Calculated properties

| formula | space group | case | method | result |
|---|---|---|---|---|
| trigonal Ag₃SbO₃ | P3̄1m | - | PET-MAD, harmonic, on a structure that the potential relaxed and DFT didn't | first phononic band gap edge ratio from a machine-learned interatomic potential (upper/lower, 1 when there is no gap) 1.28; zero-point vibrational energy (ZPVE) from a machine-learning interatomic potential 51.1 meV per atom; harmonic lattice entropy at 298 K from ML force field phonons 205.8 J/(mol K) |
| orthorhombic CuZr₂O₅ | Cmmm | - | PET-OMat, harmonic, on a structure that the potential relaxed and DFT didn't | first phononic band gap edge ratio from a machine-learned interatomic potential (upper/lower, 1 when there is no gap) 1; zero-point vibrational energy (ZPVE) from a machine-learning interatomic potential 59.8 meV per atom; harmonic lattice entropy at 298 K from ML force field phonons 174.4 J/(mol K) |
| monoclinic Mo₄RhB₄ | C2/m | - | PET-MAD, harmonic, on a structure that the potential relaxed and DFT didn't | first phononic band gap edge ratio from a machine-learned interatomic potential (upper/lower, 1 when there is no gap) 1.53; zero-point vibrational energy (ZPVE) from a machine-learning interatomic potential 63.7 meV per atom; harmonic lattice entropy at 298 K from ML force field phonons 178.2 J/(mol K) |
| tetragonal SrCaO₃ | P4/nmm | - | a learned potential, harmonic, on a structure that the potential relaxed and DFT didn't | first phononic band gap edge ratio from a machine-learned interatomic potential (upper/lower, 1 when there is no gap) 1.76; zero-point vibrational energy (ZPVE) from a machine-learning interatomic potential 53.6 meV per atom; harmonic lattice entropy at 298 K from ML force field phonons 118.0 J/(mol K) |
| Ca8PbCu7F32 | Cmmm | element: Pb | a learned potential, harmonic, on a structure that the potential relaxed and DFT didn't | first phononic band gap edge ratio from a machine-learned interatomic potential (upper/lower, 1 when there is no gap) 1; zero-point vibrational energy (ZPVE) from a machine-learning interatomic potential 49.1 meV per atom; harmonic lattice entropy at 298 K from ML force field phonons 1186 J/(mol K); average vibrational frequency of Pb from a machine-learning potential 87 cm-1; one-dimensional root-mean-square displacement of lead at 298 K (MLIP) 0.108 angstrom |
| orthorhombic LiBa₃GaP₂H₂S | Pmm2 | - | a learned potential, harmonic, on a structure that the potential relaxed and DFT didn't | first phononic band gap edge ratio from a machine-learned interatomic potential (upper/lower, 1 when there is no gap) 1.24; zero-point vibrational energy (ZPVE) from a machine-learning interatomic potential 58.7 meV per atom; harmonic lattice entropy at 298 K from ML force field phonons 280 J/(mol K) |
| Rh4Ge3As | Pm | - | a learned potential, harmonic, on a structure that the potential relaxed and DFT didn't | first phononic band gap edge ratio from a machine-learned interatomic potential (upper/lower, 1 when there is no gap) 1; zero-point vibrational energy (ZPVE) from a machine-learning interatomic potential 33.5 meV per atom; harmonic lattice entropy at 298 K from ML force field phonons 250.4 J/(mol K) |
| orthorhombic LaTiAs₂ | Pbcm | - | PET-OMat, harmonic, on a structure that the potential relaxed and DFT didn't | first phononic band gap edge ratio from a machine-learned interatomic potential (upper/lower, 1 when there is no gap) 1; zero-point vibrational energy (ZPVE) from a machine-learning interatomic potential 27.8 meV per atom; harmonic lattice entropy at 298 K from ML force field phonons 144.8 J/(mol K) |
| Zr2Zn2Sn | Cmmm | - | PET-MAD, harmonic, on a structure that the potential relaxed and DFT didn't | first phononic band gap edge ratio from a machine-learned interatomic potential (upper/lower, 1 when there is no gap) 1; zero-point vibrational energy (ZPVE) from a machine-learning interatomic potential 27.0 meV per atom; harmonic lattice entropy at 298 K from ML force field phonons 181.0 J/(mol K) |
| DySnO3Cl | C2/m | - | a learned potential, harmonic, on a structure that the potential relaxed and DFT didn't | first phononic band gap edge ratio from a machine-learned interatomic potential (upper/lower, 1 when there is no gap) 1.06; zero-point vibrational energy (ZPVE) from a machine-learning interatomic potential 58.2 meV per atom; harmonic lattice entropy at 298 K from ML force field phonons 141.0 J/(mol K) |
| BaSr3Te2Se2 | R-3m | - | a learned potential, harmonic, on a structure that the potential relaxed and DFT didn't | first phononic band gap edge ratio from a machine-learned interatomic potential (upper/lower, 1 when there is no gap) 1; zero-point vibrational energy (ZPVE) from a machine-learning interatomic potential 19.2 meV per atom; harmonic lattice entropy at 298 K from ML force field phonons 352.8 J/(mol K) |
| orthorhombic Ba₂MoN₂ | Pnma | - | PET-MAD, harmonic, on a structure that the potential relaxed and DFT didn't | first phononic band gap edge ratio from a machine-learned interatomic potential (upper/lower, 1 when there is no gap) 1.1; zero-point vibrational energy (ZPVE) from a machine-learning interatomic potential 41.2 meV per atom; harmonic lattice entropy at 298 K from ML force field phonons 164.5 J/(mol K) |